Simulation summary

Ca2RhPd3As4 (space group P-4m2) | r2SCAN meta-GGA | electrons per atom (filled shells, Rh 4d) 8.4 | band centre from the Fermi level (filled shells, Rh 4d) -2.62 eV | electrons per atom (filled shells, Pd 4d) 9.3 | band centre from the Fermi level (filled shells, Pd 4d) -3.70 eV | electrons per atom (filled shells, As 4s) 1.7 | band centre from the Fermi level (filled shells, As 4s) -11.53 eV
C7H11MnN5O7 (space group P-1, No. 2) | r2SCAN+rVV10 | electrons per atom (filled shells, N 2p) 3.5 | band centre from the valence band top (filled shells, N 2p) -5.60 eV | electrons per atom (filled shells, H 1s) 0.4 | band centre from the valence band top (filled shells, H 1s) -8.29 eV